Calculated properties

BiVO2(SeO3)2 [P21/c] by rVV10 => cell volume (96 atoms) 1357 Å³, volume per atom 14.14 Å³
rhombohedral Co1 K1 Te2 [No. 160] by r²SCAN+rVV10 => cell volume (hexagonal axes, 12 atoms) 312.2 Å³
Cs2GeF6 [Fm-3m] by DFT (PBE) => cell volume (Z = 4) 773.1 Å³, volume per atom 21.47 Å³
cubic Au1 Bi1 Ca2 [No. 225] by DFT (PBEsol) => cell volume 420.2 Å³, number of formula units Z 4
trigonal As2 Ni2 Ti1 [No. 164] by hybrid DFT (HSE06) => cell volume 73.71 Å³, number of formula units Z 1, volume per atom 14.74 Å³
ZrSnS4 [P-4m2] by DFT (PBEsol) => cell volume 551.3 Å³, number of formula units Z 4
ZnPSeS2 [P-1] by HSE06+D3 => cell volume 211.7 Å³, number of formula units Z 2
tetragonal La2 P3 Pd4 [No. 119] by HISS+SOC => cell volume 336.0 Å³, number of formula units Z 2
V2SiO4 [Fd-3m] by PBE+U => cell volume 577.9 Å³, number of formula units Z 8
Zn2SiSe4 [I-42m] by DFT (r2SCAN) => cell volume (Z = 2) 335.9 Å³, volume per atom 23.99 Å³
orthorhombic Fe1 O4 P1 [No. 21] by DFT (r2SCAN) => cell volume 3548 Å³, number of atoms in the cell 144, volume per atom 24.64 Å³
tetragonal Ag2 Li1 P1 Se4 [No. 121] by DFT (r2SCAN) => cell volume 396.4 Å³, number of formula units Z 2
rhombohedral Al1 Ga1 La2 O6 [No. 148] by hybrid DFT (HSE06) => cell volume (hexagonal axes, 30 atoms) 338.7 Å³
tetragonal Mg3 S1 Se2 [No. 119] by DFT (PBEsol) => cell volume 298.6 Å³, number of atoms in the cell 12
tetragonal C4 Ni1 Ta1 Tc1 W2 Zr3 [No. 99] by DFT (PBEsol) => cell volume (12 atoms) 154.6 Å³, volume per atom 12.88 Å³
trigonal H2 S1 Se1 Y2 [No. 164] by DFT (PBEsol) => cell volume (6 atoms) 91.85 Å³
monoclinic Cu1 Na2 Ni1 O4 [No. 12] by r²SCAN+U => cell volume 165.6 Å³, number of atoms in the cell 16, volume per atom 10.35 Å³
NiInSn [Ima2] by HSE12s => cell volume (12 atoms) 219.5 Å³
monoclinic Br2 Cl1 O6 Sc1 [No. 5] by DFT (LDA) => cell volume 409.4 Å³, number of formula units Z 2
ZrSi2N4 [P21/m] by PET-OMAD-S (machine-learned potential) => cell volume (Z = 2) 173.4 Å³
tetragonal F4 Fe1 Mn1 [No. 115] by r²SCAN+U => cell volume 68.04 Å³, number of formula units Z 1, volume per atom 11.34 Å³
triclinic Ca1 Ge4 O10 Sr1 [No. 1] by hybrid DFT (HSE06) => cell volume 187.9 Å³, number of atoms in the cell 16
hexagonal F6 Hg3 Mn1 O1 [No. 186] by PBE+U => cell volume (Z = 2) 322.5 Å³
monoclinic As2 Mg1 P2 [No. 14] by PBEsol+D3 => cell volume (Z = 2) 209.3 Å³, volume per atom 20.93 Å³
TiTaC2 [Pmmn] by PET-MAD-S 1.6 (machine-learned potential) => cell volume 85.23 Å³, number of atoms in the cell 8
ReMoO6 [P4/mmm] by DFT (PBEsol) => cell volume 107.8 Å³, number of formula units Z 1
tetragonal Ba1 Ge2 Rh2 [No. 139] by DFT (PBEsol) => cell volume (10 atoms) 204.5 Å³
monoclinic Ag1 Cu2 Fr3 Sb2 [No. 12] by r²SCAN+SOC => cell volume 599.7 Å³, number of atoms in the cell 16
orthorhombic As2 K4 Zn1 [No. 20] by DFT (r2SCAN) => cell volume (28 atoms) 936.8 Å³
tetragonal Ir1 La1 Si3 [No. 107] by DFT (r2SCAN) => cell volume (10 atoms) 181.4 Å³
hexagonal Mo3 Se3 Tl4 [No. 176] by DFT (r2SCAN) => cell volume 527.6 Å³, number of formula units Z 2
spinel ZnFe2O4 by r²SCAN+U => cell volume 603.1 Å³, number of formula units Z 8